Computed values

Formula  System  Theory  Remark  Result
amorphous MgAl2O4  C on O's site, mean over sites  HSE06  this method missed its lab check; a learned potential made the glass  vertical charge transition level above the VBM, charge 0 to +1 0.70 eV; E_CBM − ε_vert(0→+1) 4.48 eV; vertical charge transition level above the VBM, charge -1 to 0 1.37 eV; E_CBM − ε_vert(-1→0) 3.81 eV; vertical charge transition level above the VBM, charge -2 to -1 2.57 eV; E_CBM − ε_vert(-2→-1) 2.60 eV
melt-quenched amorphous Hf18.18N18.18O45.45Si18.18  O vacancy (VO), averaged over sites  HSE06  this method missed its lab check in oxides; a learned potential made the glass; only 2 of 6 sites gave a value  vertical charge transition level above the VBM, charge -1 to -2 4.91 eV; E_CBM − ε_vert(-1→-2) -0.45 eV
melt-quenched amorphous Si0.4286N0.5714  interstitial N (N(i)), averaged over sites  HSE06  this method missed its lab check in oxides; a learned potential made the glass; only 1 of 6 sites gave a value  vertical charge transition level above the VBM, charge -1 to 0 1.21 eV; E_CBM − ε_vert(-1→0) 3.27 eV; vertical charge transition level above the VBM, charge -2 to -1 0.56 eV; E_CBM − ε_vert(-2→-1) 3.87 eV
melt-quenched amorphous Al20La20O60  C interstitial defect (C(i)), averaged over sites  HSE06  this method missed its lab check; a learned potential made the glass  vertical charge transition level above the VBM, charge +3 to +4 0.79 eV; E_CBM − ε_vert(+3→+4) 4.48 eV; vertical charge transition level above the VBM, charge +3 to +2 4.73 eV; E_CBM − ε_vert(+3→+2) 0.53 eV; vertical charge transition level above the VBM, charge +2 to +1 4.93 eV; E_CBM − ε_vert(+2→+1) 0.33 eV
amorphous TiO2  Os on Ti's site, mean over sites  HSE06  this method missed its lab check; a learned potential made the glass; only 3 of 6 sites gave a value  vertical charge transition level above the VBM, charge -1 to -2 4.19 eV; E_CBM − ε_vert(-1→-2) 0.06 eV
amorphous HfAl2O5  Fe on Al's site, mean over sites  HSE06  this method missed its lab check; a learned potential made the glass; often inside a band  vertical charge transition level above the VBM, charge 0 to +1 -0.24 eV; E_CBM − ε_vert(0→+1) 5.96 eV
melt-quenched amorphous Al18.18O63.64Zr18.18  substitutional C impurity at the Al site (CAl), averaged over sites  HSE06  this method missed its lab check; a learned potential made the glass  vertical charge transition level above the VBM, charge 0 to +1 1.89 eV; E_CBM − ε_vert(0→+1) 3.39 eV
amorphous TeO2  S on O's site, mean over sites  HSE06  this method missed its lab check; a learned potential made the glass; only 1 of 6 sites gave a value  vertical charge transition level above the VBM, charge +2 to +1 3.18 eV; E_CBM − ε_vert(+2→+1) 0.73 eV
melt-quenched amorphous Al40O60  C interstitial defect (C(i)), averaged over sites  HSE06  this method missed its lab check; a learned potential made the glass  vertical charge transition level above the VBM, charge +3 to +2 3.75 eV; E_CBM − ε_vert(+3→+2) 1.71 eV; vertical charge transition level above the VBM, charge +2 to +1 5.14 eV; E_CBM − ε_vert(+2→+1) 0.40 eV; vertical charge transition level above the VBM, charge +1 to +2 1.31 eV; E_CBM − ε_vert(+1→+2) 4.15 eV
melt-quenched amorphous Ge33.33O66.67  substitutional F impurity at the O site (FO), averaged over sites  HSE06  this method missed its lab check; a learned potential made the glass  vertical charge transition level above the VBM, charge 0 to +1 1.62 eV; E_CBM − ε_vert(0→+1) 3.60 eV
melt-quenched amorphous O71.43Ta28.57  substitutional Co impurity at the Ta site (CoTa), averaged over sites  HSE06  this method missed its lab check; a learned potential made the glass  vertical charge transition level above the VBM, charge 0 to -1 3.09 eV; E_CBM − ε_vert(0→-1) 1.79 eV; vertical charge transition level above the VBM, charge -1 to -2 2.91 eV; E_CBM − ε_vert(-1→-2) 1.98 eV; vertical charge transition level above the VBM, charge -2 to -3 3.77 eV; E_CBM − ε_vert(-2→-3) 1.12 eV
melt-quenched amorphous O66.67Sn33.33  substitutional C impurity at the O site (CO), averaged over sites  HSE06  this method missed its lab check; a learned potential made the glass; only 2 of 6 sites gave a value  vertical charge transition level above the VBM, charge -1 to 0 0.81 eV; E_CBM − ε_vert(-1→0) 1.50 eV
amorphous ZrSiO4  Y on Zr's site, mean over sites  HSE06  this method missed its lab check; a learned potential made the glass  vertical charge transition level above the VBM, charge 0 to -1 2.82 eV; E_CBM − ε_vert(0→-1) 2.74 eV
melt-quenched amorphous Al42.86N14.29O42.86  Li interstitial defect (Li(i)), averaged over sites  HSE06  this method missed its lab check in oxides; a learned potential made the glass; only 2 of 6 sites gave a value  vertical charge transition level above the VBM, charge 0 to +1 2.94 eV; E_CBM − ε_vert(0→+1) 1.65 eV
amorphous CaMgSi2O6  Cr on Mg's site, mean over sites  HSE06  this method missed its lab check; a learned potential made the glass; HSE06 spreads holes too much in silica  vertical charge transition level above the VBM, charge +2 to +1 2.53 eV; E_CBM − ε_vert(+2→+1) 3.20 eV; vertical charge transition level above the VBM, charge +1 to 0 4.70 eV; E_CBM − ε_vert(+1→0) 1.03 eV; vertical charge transition level above the VBM, charge 0 to +1 1.24 eV; E_CBM − ε_vert(0→+1) 4.51 eV
melt-quenched amorphous Ga40O60  substitutional Au impurity at the Ga site (AuGa), averaged over sites  HSE06  this method missed its lab check; a learned potential made the glass; often inside a band  vertical charge transition level above the VBM, charge 0 to +1 -0.05 eV; E_CBM − ε_vert(0→+1) 3.79 eV; vertical charge transition level above the VBM, charge 0 to -1 4.30 eV; E_CBM − ε_vert(0→-1) -0.55 eV; vertical charge transition level above the VBM, charge -1 to -2 4.26 eV; E_CBM − ε_vert(-1→-2) -0.51 eV
amorphous HfSiO4  interstitial C, mean over sites  HSE06  this method missed its lab check; a learned potential made the glass  vertical charge transition level above the VBM, charge 0 to +1 1.10 eV; E_CBM − ε_vert(0→+1) 4.84 eV; vertical charge transition level above the VBM, charge -1 to 0 1.79 eV; E_CBM − ε_vert(-1→0) 4.15 eV; vertical charge transition level above the VBM, charge -1 to -2 5.61 eV; E_CBM − ε_vert(-1→-2) 0.33 eV
melt-quenched amorphous O66.67Zr33.33  substitutional Se impurity at the O site (SeO), averaged over sites  HSE06  this method missed its lab check; a learned potential made the glass; only 3 of 6 sites gave a value  vertical charge transition level above the VBM, charge -1 to 0 3.61 eV; E_CBM − ε_vert(-1→0) 1.65 eV
melt-quenched amorphous La40O60  substitutional Gd impurity at the La site (GdLa), averaged over sites  HSE06  this method missed its lab check; a learned potential made the glass; only 1 of 6 sites gave a value  vertical charge transition level above the VBM, charge 0 to +1 -0.23 eV; E_CBM − ε_vert(0→+1) 5.15 eV
melt-quenched amorphous O75W25  Ti interstitial defect (Ti(i)), averaged over sites  HSE06  this method missed its lab check; a learned potential made the glass  vertical charge transition level above the VBM, charge +3 to +4 1.19 eV; E_CBM − ε_vert(+3→+4) 2.54 eV
melt-quenched amorphous N40O20Si40  Si antisite on the N site (SiN), averaged over sites  HSE06  this method missed its lab check in oxides; a learned potential made the glass  vertical charge transition level above the VBM, charge 0 to -1 3.17 eV; E_CBM − ε_vert(0→-1) 1.52 eV; vertical charge transition level above the VBM, charge -1 to 0 1.27 eV; E_CBM − ε_vert(-1→0) 3.52 eV
amorphous SrTiO3  S on O's site, mean over sites  HSE06  this method missed its lab check; a learned potential made the glass; only 2 of 6 sites gave a value  vertical charge transition level above the VBM, charge +2 to +1 4.65 eV; E_CBM − ε_vert(+2→+1) 0.34 eV
amorphous In2O3  Ge on In's site, mean over sites  HSE06  this method missed its lab check; a learned potential made the glass; only 1 of 6 sites gave a value  vertical charge transition level above the VBM, charge 0 to +1 0.70 eV; E_CBM − ε_vert(0→+1) 1.21 eV